DFT results

- Be3Mg2CdSe6 (space group C2): DFT-r2SCAN electron effective mass m* 0.22 m0
- K2MgPbTe4 (space group I-42m): WC (remark: doubtful: the gap is so narrow that the bands may be inverted) electron effective mass m* 0.30 m0
- TiInCl6 (space group R-3): DFT-HSE06 mean atomic volume 24.5 Å³/atom
- Pd2Ag2Zn (space group I4/mmm): PET-OMat-S (machine-learned potential) mean atomic volume 15.9 Å³/atom